At the r²SCAN+rVV10 level, Sn3Sb4 (space group P-43m) shows a distance to the convex hull of 49 meV/atom, a cohesive energy of 3.05 eV atom⁻¹, a crystallographic density D_x of 5.84 g/cm^3 and a ΔH_f (incl. SOC) of 0.038 eV atom⁻¹.
At the r²SCAN+U level, Li4MnTiW2O12 (space group P1) shows a distance to the convex hull of 36 meV/atom and a crystallographic density D_x of 5.90 g/cm^3.
At the r²SCAN level, olivine Fe2SiS4 shows a distance to the convex hull of 37 meV/atom, a cohesive energy of 4.29 eV atom⁻¹ and a crystallographic density D_x of 3.49 g/cm^3.
Experimentally, BeS (cubic, F-43m) has a density of 2.36 g/cm³ (298 K). Experimentally, BeS (zincblende, F-43m) has a cohesive energy of 200.8 kcal/mol. At the r²SCAN level, BeS (space group P4_2/mnm) shows a distance to the convex hull of 59 meV/atom, a cohesive energy of 4.54 eV atom⁻¹ and a crystallographic density D_x of 2.26 g/cm^3.
According to r²SCAN, K2NpTiO6 (space group Fm-3m) has a distance to the convex hull of 30 meV/atom, a cohesive energy of 5.67 eV atom⁻¹, a crystallographic density D_x of 5.75 g/cm^3 and a ΔH_f (incl. SOC) of -2.920 eV atom⁻¹.
According to r²SCAN, YIn2CrS6 (space group R3) has a distance to the convex hull of 64 meV/atom, a cohesive energy of 4.20 eV atom⁻¹ and a crystallographic density D_x of 4.31 g/cm^3.
According to r²SCAN+rVV10, CsPCl6 (space group R-3m) has a distance to the convex hull of 20 meV/atom, a cohesive energy of 2.73 eV atom⁻¹ and a crystallographic density D_x of 2.80 g/cm^3.
According to r²SCAN+U, MnFeF4 (space group P2_1/c) has a distance to the convex hull of 2 meV/atom and a crystallographic density D_x of 4.06 g/cm^3.
According to r²SCAN, Rb2SnO2 (space group P212121) has a distance to the convex hull of 0.0 meV/atom, a cohesive energy of 3.60 eV atom⁻¹, a crystallographic density D_x of 4.37 g/cm^3 and a ΔH_f (incl. SOC) of -1.514 eV atom⁻¹.
According to r²SCAN, LuGeO3Cl (space group C2/m) has a distance to the convex hull of 32 meV/atom, a cohesive energy of 5.58 eV atom⁻¹ and a crystallographic density D_x of 6.59 g/cm^3.
Measurements on BiF5 (I4/m) find a density of 5.4 g/cm³ (tetragonal). According to r²SCAN+rVV10, BiF5 (space group I4/m) has a distance to the convex hull of 0.0 meV/atom, a cohesive energy of 3.14 eV atom⁻¹, a crystallographic density D_x of 5.99 g/cm^3 and a ΔH_f (incl. SOC) of -1.895 eV atom⁻¹.
At the r²SCAN+U level, Na2PuCl5 (space group Cmcm) shows a distance to the convex hull of 50 meV/atom and a crystallographic density D_x of 3.09 g/cm^3.
According to r²SCAN+rVV10, Rb2CaSnBr6 (space group P2_1/c) has a distance to the convex hull of 24 meV/atom, a cohesive energy of 3.38 eV atom⁻¹, a crystallographic density D_x of 3.84 g/cm^3 and a ΔH_f (incl. SOC) of -1.747 eV atom⁻¹.
According to r²SCAN, AmCm(PO4)2 (space group I-4m2) has a distance to the convex hull of 20 meV/atom, a cohesive energy of 6.02 eV atom⁻¹, a crystallographic density D_x of 7.22 g/cm^3, a total magnetic moment of 1 μB per formula unit and a ΔH_f (incl. SOC) of -3.059 eV atom⁻¹.
According to r²SCAN+rVV10, K3Ag3HgBr8 (space group R-3m) has a distance to the convex hull of 41 meV/atom, a cohesive energy of 2.70 eV atom⁻¹, a crystallographic density D_x of 4.74 g/cm^3 and a ΔH_f (incl. SOC) of -1.037 eV atom⁻¹.
At the r²SCAN+rVV10 level, NbSeCl (space group R3m) shows a distance to the convex hull of 21 meV/atom, a cohesive energy of 4.92 eV atom⁻¹ and a crystallographic density D_x of 5.48 g/cm^3.
According to r²SCAN, LaInO3 (space group P2_1/m) has a distance to the convex hull of 82 meV/atom, a cohesive energy of 5.69 eV atom⁻¹ and a crystallographic density D_x of 6.14 g/cm^3.
Measurements on K3CoF6 (cubic, Fm-3m) find a density of 3.11 g/cm³. At the r²SCAN+U level, K3CoF6 (space group C2/m) shows a distance to the convex hull of 6 meV/atom and a crystallographic density D_x of 2.96 g/cm^3.
At the r²SCAN level, Pb2LaF11 (space group Ibam) shows a distance to the convex hull of 13 meV/atom, a cohesive energy of 4.12 eV atom⁻¹, a crystallographic density D_x of 5.52 g/cm^3 and a ΔH_f (incl. SOC) of -2.706 eV atom⁻¹.
Measurements on LuPO4 (I41/amd) find a density of 6.53 g/cm³. At the r²SCAN level, scheelite-type LuPO4 shows a distance to the convex hull of 78 meV/atom, a cohesive energy of 6.36 eV atom⁻¹ and a crystallographic density D_x of 7.18 g/cm^3.
At the r²SCAN level, Gd2H4Se (space group R-3m) shows a distance to the convex hull of 0.0 meV/atom, a cohesive energy of 3.94 eV atom⁻¹ and a crystallographic density D_x of 7.24 g/cm^3.
According to r²SCAN+rVV10, Na2HgSnSe4 (space group I-4) has a distance to the convex hull of 45 meV/atom, a cohesive energy of 2.89 eV atom⁻¹, a crystallographic density D_x of 4.74 g/cm^3 and a ΔH_f (incl. SOC) of -0.732 eV atom⁻¹.
At the r²SCAN level, Li5SbO5 (space group C2/m) shows a distance to the convex hull of 0.0 meV/atom, a cohesive energy of 4.28 eV atom⁻¹, a crystallographic density D_x of 3.69 g/cm^3 and a ΔH_f (incl. SOC) of -2.034 eV atom⁻¹.
At the r²SCAN level, MnGeOTe (space group P21/m) shows a distance to the convex hull of 256 meV/atom, a cohesive energy of 3.81 eV atom⁻¹, a crystallographic density D_x of 5.88 g/cm^3 and a ΔH_f (incl. SOC) of -0.750 eV atom⁻¹.
At the r²SCAN+U+rVV10 level, Tl3WBr2Cl6 (space group P-1) shows a distance to the convex hull of 111 meV/atom and a crystallographic density D_x of 5.40 g/cm^3.
According to r²SCAN, Au3PoO6 (space group C2/m) has a distance to the convex hull of 52 meV/atom, a cohesive energy of 3.32 eV atom⁻¹, a crystallographic density D_x of 10 g/cm^3 and a ΔH_f (incl. SOC) of -0.331 eV atom⁻¹.
At the r²SCAN+U level, Tl3CuCd2F9 (space group C2/m) shows a distance to the convex hull of 9 meV/atom, a crystallographic density D_x of 7.47 g/cm^3 and a ΔH_f (incl. SOC) of -2.112 eV atom⁻¹.
At the r²SCAN+rVV10 level, Cs3AcU2Se6 (space group C2/m) shows a distance to the convex hull of 7 meV/atom, a cohesive energy of 4.64 eV atom⁻¹ and a crystallographic density D_x of 6.14 g/cm^3.
At the r²SCAN+rVV10 level, K4AuOCl (space group Cmcm) shows a distance to the convex hull of 49 meV/atom, a cohesive energy of 2.87 eV atom⁻¹, a crystallographic density D_x of 3.24 g/cm^3 and a ΔH_f (incl. SOC) of -1.183 eV atom⁻¹.
According to r²SCAN+rVV10, LiH2At (space group Cmcm) has a distance to the convex hull of 18 meV/atom, a crystallographic density D_x of 4.31 g/cm^3 and a ΔH_f (incl. SOC) of -0.497 eV atom⁻¹.
As measured, BaS3 (P-421m) has a density of 3.94 g/cm³ (single crystal, X-ray density, X-ray diffraction). According to r²SCAN+rVV10, BaS3 (space group P2_12_12) has a distance to the convex hull of 59 meV/atom, a cohesive energy of 4.13 eV atom⁻¹ and a crystallographic density D_x of 3.66 g/cm^3.
According to r²SCAN+rVV10, CsC4O3SF9 (space group P2_1) has a distance to the convex hull of 148 meV/atom, a cohesive energy of 4.51 eV atom⁻¹ and a crystallographic density D_x of 2.85 g/cm^3.